Computed values

compound & symmetry & system & method & remark & result & experimental value \\
\hline
I$\bar{4}$2d ZnGeAs$_{2}$(110)/P$\bar{4}$m2 AlGaAs$_{2}$(112) [zincblende (110)] heterojunction, coincidence cell 2 & - & - & HSE06 & not checked against measurements & valence offset (film less substrate) 0.35 eV; conduction offset (film less substrate) -0.37 eV & - \\
NdNi2Al3 & P6/mmm & - & r2SCAN & 4f moments left out & net moment 0.00 μB per atom & - \\
Al$_{5}$CuPdLa & Imm2, no. 44 & - & r2SCAN & - & plasma energy 4.5 eV; root mean square Fermi speed 0.66 ×10⁶ m/s; states of both spins at Fermi level 0.32 per eV per atom; electron phonon coupling lambda 0.36; transport electron phonon coupling 0.36; phonon energy below which half of the transport coupling lies 17 meV & - \\
Sc$_{6}$CO$_{3}$N$_{2}$ & C2/m, no. 12 & - & r2SCAN & - & states at the Fermi level 0.22 per eV per atom & - \\
rh-indium(III) oxide(0001) slab & - & film 4.9 angstroms in thickness & HSE06 & - & theoretical band gap 2.56 eV & bulk In2O3 (corundum (α), R-3c): optical gap 3.7 eV \\
InAgAu(110) slab & I4mm, no. 107 & film 6.7 angstroms in thickness & LDA & doubtful: it includes the strain energy of another functional's geometry & surface energy 1.03 J/m² & - \\
Sn$_{8}$Sr & P$\bar{3}$m1, no. 164 & spin-unpolarized & r2SCAN+rVV10 & - & density 5.59 g/cm³; cohesive energy 3.48 eV/atom; states at Fermi level 0.054 per eV per atom & - \\
Au$_{5}$Cr$_{3}$ & Cmmm, no. 65 & biaxially strained by -1.5% in the (001) plane & r2SCAN & not the ground state & density of states within about 0.2 eV of the Fermi level 0.460 states/eV per atom; spin polarisation near the Fermi level 28.82 %; largest spin moment on one atom 3.908 μB & - \\
Sr8AuN4 & R-3m & - & r2SCAN+rVV10 & - & bulk modulus 35 GPa & - \\
BiMg2HfO6 & R3 & - & HSE06 & - & electronic permittivity 4.89; refractive index 2.21; birefringence 0.079; reflectance below the gap 0.142; electronic polarisability 16.1 Å³ per formula unit & - \\
SnAu$_{4}$Y & P4/mmm, no. 123 & neutral tin vacancy, 24-atom supercell, elemental reference states & PBEsol & - & defect formation energy 1.35 eV & - \\
CdHg$_{2}$STe$_{2}$ & I$\bar{4}$m2, no. 119 & - & optPBE-vdW & - & lowest optical phonon at the zone centre (negative if imaginary) 14.19 cm⁻¹ & - \\
Au$_{2}$MgBa & R$\bar{3}$m, no. 166 & - & r2SCAN & - & permittivity at 633 nm (ε1) -4.8; permittivity at 633 nm (ε2) 11 & - \\
CaC$_{2}$O$_{2}$N$_{2}$ (calcium cyanate) & R3c, no. 161 & - & r2SCAN & - & compliances at 0 K (S11 + S12) 4.63 1/TPa; compliances at 0 K (S13) -1.72 1/TPa; compliances at 0 K (S33) 14.0 1/TPa & - \\
MgLa$_{5}$S$_{8}$ & I$\bar{4}$, no. 82 & - & r2SCAN & - & electrons per atom (filled shells, La 5d) 1.8; electrons per atom (filled shells, La 4f) 0.2; band centre from the Fermi level (filled shells, La 4f) -3.54 eV; electrons per atom (filled shells, S 3p) 4.7; band centre from the Fermi level (filled shells, S 3p) -4.40 eV & - \\
SnCuRhTi & F$\bar{4}$3m, no. 216 & - & PET-OMat-S (machine-learned potential) & - & lowest optical phonon at the zone centre (negative if imaginary) 100.6 cm⁻¹ & - \\
In$_{2}$Rb$_{4}$S$_{5}$ & P$\bar{1}$, no. 2 & - & r2SCAN+rVV10 shifted to the HSE06 gap & - & refractive index at 589 nm (at 16° from a) 2.02; refractive index at 589 nm (nearly perpendicular to the ac plane) 2.04; refractive index at 589 nm (at 36° from c) 2.12 & - \\
CaBa$_{3}$S$_{4}$ & Cmmm, no. 65 & temperature: 300 K & r2SCAN+rVV10 & - & lattice thermal conductivity within one 100 nm grain (a) 2.3 W/(m K); lattice thermal conductivity within one 100 nm grain (b) 1.9 W/(m K); lattice thermal conductivity within one 100 nm grain (c) 2.4 W/(m K) & - \\
Rh$_{5}$Nb & Cmmm, no. 65 & biaxially strained by +1.2% in the (001) plane & PBEsol & - & lowest optical phonon at the zone centre (negative if imaginary) 140.4 cm⁻¹ & - \\
Ag3AsS3 & C2/c & - & r2SCAN & - & nearest neighbours (As–S) 2.26 Å; nearest neighbours (Ag–S) 2.47 Å & - \\
CsRuN$_{6}$H$_{18}$Cl$_{4}$O$_{8}$ & R$\bar{3}$, no. 148 & - & r2SCAN+rVV10 shifted to the HSE06 gap & - & refractive index at 589 nm (across c) 1.62; refractive index at 589 nm (along c) 1.61 & - \\
Ni$_{2}$PtCo$_{3}$FeMn & P2/m, no. 10 & - & PET-OMat-S (machine-learned potential) & - & volume 11.8 Å³ per atom & - \\
Pu$_{3}$CuTl$_{2}$O$_{12}$ & C2/m, no. 12 & - & r2SCAN & - & energy above hull 120 meV/atom; cohesive energy 4.86 eV/atom; density 7.79 g/cm³; formation energy with spin-orbit coupling -2.044 eV/atom & - \\
SrZn$_{2}$As$_{2}$O$_{8}$ & P2$_{1}$/c, no. 14 & - & HSE06 & - & net moment 0.00 μB per atom & - \\